DFT results

compound & space group & case & functional & electronic heat capacity coefficient γ [mJ/(mol K²)] \\
\hline
Co$_{3}$NiAl$_{2}$ & Cm, no. 8 & biaxially strained by -1.6% in the (100) plane & PBEsol+DMFT & 42.024 \\